{"compound": "Ti₃PdIn₄ intermetallic", "space_group": "P4/mmm, No. 123", "method": "DFT-r2SCAN", "formation energy [eV atom⁻¹]": -0.3}
{"compound": "LaSF", "space_group": "P6₃/mmc, No. 194", "method": "DFT-r2SCAN", "vibrational free energy at 50 K [meV/atom]": 37, "vibrational free energy at 100 K [meV/atom]": 34, "vibrational free energy at 200 K [meV/atom]": 17, "vibrational free energy at 298 K [meV/atom]": -9, "vibrational free energy at 600 K [meV/atom]": -132, "vibrational free energy at 1000 K [meV/atom]": -354}
{"compound": "Sc2IrCu", "space_group": "Fm-3m", "system": "+2.4% biaxial strain in the (110) plane", "method": "DFT-PBEsol", "mean atomic volume [Å³/atom]": 17}
{"compound": "K₂TlScBr₆ (potassium thallium scandium bromide)", "space_group": "R3, No. 146", "method": "r2SCAN+rVV10", "shortest Sc–Br bond length [angstrom]": 2.65, "shortest Tl–Br bond length [angstrom]": 3.16, "shortest K–Br bond length [angstrom]": 3.22}
{"compound": "LaPt4Hg", "space_group": "F-43m", "method": "DFT (LDA)", "net magnetization [μB per atom]": 0.0}
{"compound": "K₂LiPuCl₆ (potassium lithium plutonium chloride)", "space_group": "P2₁/c, No. 14", "method": "r2SCAN+U", "K 3p orbital occupancy per atom": 6.0, "centroid of the occupied K 3p PDOS (E_VBM = 0) [eV]": -12.81, "Pu 6d orbital occupancy per atom": 1.8, "Pu 5f orbital occupancy per atom": 5.2, "centroid of the occupied Pu 5f PDOS (E_VBM = 0) [eV]": -0.54, "Cl 3p orbital occupancy per atom": 5.6}
{"compound": "Ba₃SiO₅", "space_group": "I4/mcm, No. 140", "system": "chlorine dopant on an oxygen site, site 4c at 0 0 0", "method": "r2SCAN with HSE06 band edges", "remark": "further charges may be stable", "number of unpaired electrons per defect of charge +1": 0.00, "number of unpaired electrons per defect of charge 0": 1}
{"compound": "CsH2AsO4", "space_group": "Fdd2", "method": "DFT-r2SCAN", "energy offset between the first and second valence bands [eV]": 0.00}